r²SCAN+rVV10 run on Pb3Te4 (R-3m) finished: volume of the conventional unit cell (hexagonal axes) = 716.1 Å³, number of atoms in the cell = 21
r²SCAN+U run on Fe11O16 (R-3m) finished: unit-cell volume (hexagonal axes, Z = 3) = 903.1 Å³, volume per atom = 11.15 Å³
r2SCAN run on Ti2TcAl (Fm-3m) finished: cell volume = 245.4 Å³, number of formula units Z = 4
r2SCAN run on MgGa2As2 (R-3m) finished: unit cell volume (hexagonal axes, 15 atoms) = 317.8 Å³, volume per atom = 21.19 Å³
PET-OMAD-S (machine-learned potential) run on Al2Ni (P-3m1) finished: unit cell volume = 40.50 Å³, number of atoms in the cell = 3, volume per atom = 13.50 Å³
PBEsol run on La2AgAs2O (C2/m) finished: unit cell volume = 518.5 Å³, number of atoms in the cell = 24
HSE06 run on Zn3Cd3S2SeTe3 (Cm) finished: unit cell volume = 663.2 Å³, number of atoms in the cell = 24, volume per atom = 27.63 Å³
r²SCAN+D3(BJ) run on AlB2N3 (P-4m2) finished: volume of the unit cell (Z = 2) = 86.49 Å³, volume per atom = 7.207 Å³
PBEsol run on CrTi2ZrN4 (P2/m) finished: volume of the unit cell (Z = 1) = 77.99 Å³
r²SCAN+U+rVV10 run on Si2Te (Cmcm) finished: conventional cell volume = 310.8 Å³, number of formula units Z = 4
PBE+U run on Rb4CuNiF8 (I4/mcm) finished: conventional cell volume = 980.0 Å³, number of formula units Z = 4
PET-MAD-S 1.6 (machine-learned potential) run on CsK4 (C2/m) finished: unit cell volume = 819.2 Å³, number of formula units Z = 2
vdW-DF-cx run on CuHg2GaS4 (I-4) finished: unit-cell volume = 355.4 Å³, number of formula units Z = 2
PBE run on Hf3Ti4N7 (R-3m) finished: volume of the conventional unit cell (hexagonal axes, 42 atoms) = 441.7 Å³
r2SCAN run on NaPt3C (P6/mmm) finished: unit cell volume (Z = 2) = 146.7 Å³, volume per atom = 14.67 Å³
r2SCAN run on yttrium metaborate (P1) finished: unit-cell volume = 114.7 Å³, number of atoms in the cell = 10
PBE+D3(BJ) run on In6Te3Se2S (Cm) finished: volume of the unit cell = 753.0 Å³, number of formula units Z = 2
PET-OMAD-S (machine-learned potential) run on Sn3Bi2Se6 (P-31m) finished: unit cell volume = 313.0 Å³, number of atoms in the cell = 11
HSE06 run on LiGeP2 (I-42d) finished: conventional cell volume = 328.5 Å³, number of atoms in the cell = 16
PBEsol run on Zr2TiZn3 (P4/mmm) finished: volume of the unit cell (Z = 1) = 101.0 Å³
HSE06 run on Sc2HfPt2 (P-3m1) finished: cell volume V = 102.7 Å³, number of formula units Z = 1, volume per atom = 20.53 Å³
LDA run on Ga3AlAs3Bi (R3m) finished: unit cell volume (hexagonal axes) = 581.3 Å³, number of formula units Z = 3
rev-vdW-DF2 run on aluminium monoselenide (R3m) finished: volume of the conventional unit cell (hexagonal axes, 12 atoms) = 301.0 Å³
SevenNet-0+D3(BJ) (machine-learned potential) run on FeTeSe (Pmn2_1) finished: volume of the conventional unit cell (6 atoms) = 108.6 Å³
r²SCAN+U run on CeYSc2O6 (Pmn2_1) finished: unit cell volume (20 atoms) = 254.0 Å³
r2SCAN run on NbFe3 (Fm-3m) finished: volume of the unit cell = 208.5 Å³, number of formula units Z = 4
r2SCAN run on W2IrPt5 (Amm2) finished: unit cell volume (16 atoms) = 243.3 Å³, volume per atom = 15.21 Å³
PBEsol run on Cd3Pb3S2Se4 (P3m1) finished: unit cell volume (12 atoms) = 377.4 Å³, volume per atom = 31.45 Å³
PBEsol run on Re3Co5 (Pmm2) finished: unit-cell volume = 96.03 Å³, number of atoms in the cell = 8
SCAN run on scheelite-type BaMoO4 (I41/a) finished: volume of the unit cell (Z = 4) = 398.4 Å³
PET-OMat-S (machine-learned potential) run on Cd3SnPbSe5 (R3m) finished: volume of the unit cell (hexagonal axes) = 773.0 Å³, number of atoms in the cell = 30
EAM (force field) run on face-centered cubic titanium finished: unit cell volume = 71.72 Å³, number of atoms in the cell = 4, volume per atom = 17.93 Å³